{"formula": "SrFe2In3", "sg": "Cmcm", "case": "Cd-for-In substitution (8-fold site), substitution level 1/12", "xc": "DFT-r2SCAN", "remark": "not the ground state", "a [Å]": 11.10, "lattice parameter b [Å]": 9.054, "unit-cell edge length c [Å]": 5.454, "mean dopant-site bond length (CN = 8) [Å]": 2.854, "ΔV_atom/V_atom [%]": 0.081}